Ca4Tm9H4O8F15 (P63mc) | DFT (r2SCAN) (remark: 4f moments left out) | net moment 0.00 μB per atom
K2MnF5·H2O (P2_1/m, monoclinic) | r²SCAN+U | net moment 0.00 μB per atom
In3S4 (I-43m, cubic) | DFT (r2SCAN) | net moment 0.00 μB per atom
zinc-blende manganese sulfide | BLYP (remark: in its own antiferromagnetic order) | net moment 0.00 μB per atom
BaFe2P4O14 (P-1, triclinic) | r²SCAN+U | net moment 0.00 μB per atom
NiPd4Co3 (Pmm2, orthorhombic), +1% [010] uniaxial strain | HSE12s | net moment 1.15 μB per atom
Fe3Ga (Immm), +1% uniaxial strain along [010] | DFT (r2SCAN) | net moment 1.92 μB per atom
PdDy2Tb (Pnma, orthorhombic) | DFT (PBEsol) (remark: 4f moments left out) | net moment 0.00 μB per atom
CsCaC2O6 (C2/c, monoclinic) | DFT (r2SCAN) | net moment 0.10 μB per atom
GaFe5 (Cmmm, orthorhombic), under biaxial strain of +1.6% in the (001) plane | hybrid DFT (HSE06) | net moment 2.39 μB per atom
Li2FeV(PO4)2(OH)2 (P-1) | r²SCAN+U | net moment 0.00 μB per atom
CuCoRu2 (P-6m2, hexagonal) | HSEsol (remark: doubtful) | net moment 0.43 μB per atom
neodymium monotelluride, (001)-oriented slab, with a thickness of about 10 Å | DFT (PBEsol) | net moment 1.88 μB per atom
K2NiF4-type RuBa2O4 | DFT (r2SCAN) | net moment 0.29 μB per atom
AlCoFe2C (P4/mmm, tetragonal), at a pressure of 1.5 GPa | DFT (r2SCAN) | net moment 1.03 μB per atom
Mn2InN (P63/mmc) | PBEsol+SOC (remark: not the ground state) | net moment 0.82 μB per atom
tetragonal dimanganese antimonide | vdW-DF2 | net moment 0.42 μB per atom [experimental value: saturation moment per atom 0.627 μB (tetragonal)]
PbNi5 (R32, rhombohedral), lattice fixed to that of Pd5Pb | PBEsol+SOC | net moment 0.31 μB per atom
FeCu4La4BaO13 (P4/m, tetragonal) | r²SCAN+U | net moment 0.00 μB per atom
Mg16Ge16Sb31N (P2) | HSEsol | net moment 0.00 μB per atom
thorium sesquisulfide (Pnma, orthorhombic) | HSEsol | net moment 0.00 μB per atom
samarium dihydride (Fm-3m, cubic) | HSE12 | net moment 2.00 μB per atom
TiSi2O5 (Immm, orthorhombic) | r²SCAN+U | net moment 0.00 μB per atom
Fe5Cr2SiB2 (P4/mbm, tetragonal) | DFT (r2SCAN) | net moment 0.20 μB per atom